r²SCAN gives Pd8AgSn2 (space group Immm) a DOS at EF of 0.33 per eV per atom.